Simulation summary

PtNiCo2Zr8 (P422, no. 89) by PET-OMat-S (machine-learned potential) -> softest optical mode frequency at q = 0 (negative if unstable) 82.11 cm-1